With r²SCAN+SOC, we obtain for A15 AuNb3 a cell volume V of 141.6 Å³ and a number of atoms in the cell of 8. Calculations on Ta5Se8 (C2/m) with r²SCAN+rVV10 yield a unit-cell volume (26 atoms) of 543.9 Å³ and a volume per atom of 20.92 Å³.